{"compound": "C2H4N5NaO6", "space_group": "C2/c", "method": "r2SCAN+rVV10", "field gradient Vzz (Na) [×10²¹ V/m²]": 0.77, "field gradient's asymmetry (Na)": 0.85, "quadrupole coupling size (Na) [MHz]": 1.93, "highest NQR line (Na) [MHz]": 1.07, "field gradient Vzz (C) [×10²¹ V/m²]": 1.45, "field gradient's asymmetry (C)": 0.08}